DFT results

With band alignment (HSE06, as a correction to r2SCAN+rVV10), we obtain for the (001) surface of alpha-ZnP2 (P43212) an energy difference EC − E(H⁺/H₂) at pH 7 (HSE06, vacuum scale) of 0.83 eV, a VBM offset below the O₂/H₂O redox level at pH 7 (HSE06) of 0.07 eV and a limiting overpotential available for splitting neutral water on the most stable crystal face at the HSE06 level of 0.07 eV.

Calculations on the (110) surface of tetragonal CuZn2GaTe4 (I-42m) with band alignment (HSE06, as a correction to r2SCAN+rVV10) yield an energy difference EC − E(H⁺/H₂) at pH 7 (HSE06, vacuum scale) of 0.44 eV, a VBM offset below the O₂/H₂O redox level at pH 7 (HSE06) of 0.10 eV and a limiting overpotential available for splitting neutral water on the most stable crystal face at the HSE06 level of 0.10 eV.